Within HSE06, silver cadmium indium sulfide (AgCdInS3) (Cm, no. 8) is found to have a valence-band Nv*K* at the HSE06 level of 6.4, a mh* in the lightest direction (HSE06) of 0.31 m_0, a minimum same-k energy spacing between the topmost valence band and the next near the valence band maximum in HSE06 of 0.34 eV, an assured Nv*K* for holes (HSE06) of 4.9 and an assured m*_DOS,h (HSE06) of 2.04 m_0.